DFT results

When Zn4S3Se (P-43m) is calculated with PET-OMat-S (machine-learned potential), the unit cell volume is 168.2 Å³, the number of atoms in the cell is 8 and the volume per atom is 21.02 Å³.
We ran r²SCAN+U on triclinic Sr₁₆Cu₇CoO₂₈ (P1) and found that its cell volume V is 722.8 Å³ and its number of formula units Z is 1.
When tetragonal SrLa₂Te₂F₄ (I4/mmm) is calculated with HSE06, the cell volume V is 380.2 Å³, the number of atoms in the cell is 18 and the volume per atom is 21.12 Å³.
We ran r2SCAN on tetragonal MgMo₂Rh₃ (P4/mmm) and found that its volume of the conventional unit cell (6 atoms) is 87.77 Å³.
We ran BEEF-vdW on tetragonal ZrAgAu (I4mm) and found that its unit cell volume is 117.0 Å³, its number of atoms in the cell is 6 and its volume per atom is 19.50 Å³.
We ran r2SCAN on Ba2ZnWO6 (Fm-3m) and found that its unit-cell volume is 536.8 Å³, its number of formula units Z is 4 and its volume per atom is 13.42 Å³.
We ran optB88-vdW on tetragonal Br (I4/mmm) and found that its conventional cell volume is 59.65 Å³, its number of atoms in the cell is 2 and its volume per atom is 29.82 Å³.
We ran r2SCAN on Ti2TaPd3SiGe2 (Pm) and found that its volume of the unit cell (9 atoms) is 138.6 Å³.